Within r²SCAN with HSE06 band edges, a missing Br atom in rhombohedral Br1 Cu1 O2 Sr2 in R-3m, no. 166 is found to have a (+1/0) thermodynamic transition level above the valence band edge of 2.73 eV and a (+1/0) thermodynamic transition level below the conduction band edge of 1.46 eV. A missing O atom in double perovskite NaCa2IO6 (site multiplicity 4, Wyckoff letter e, coordinates 0.18 0.17 0.45) was studied in DD-RSH-CAM (remark: further charges may be stable), where its (+2/+1) thermodynamic transition level above the valence band edge equals 3.45 eV, its (+2/+1) thermodynamic transition level below the conduction band edge equals 3.64 eV, its (+1/0) thermodynamic transition level above the valence band edge equals 3.71 eV and its (+1/0) thermodynamic transition level below the conduction band edge equals 3.38 eV.